formula	symmetry	functional	remark	result
monoclinic Ra3RuO6	C2/m	r²SCAN	the magnetic order is undecided	magnetic moment per formula unit 2.0 μB
tetragonal iron digermanide	I4/mcm	HSEsol	other calculations of this phase find no net moment	net magnetisation per formula unit 2.05 μB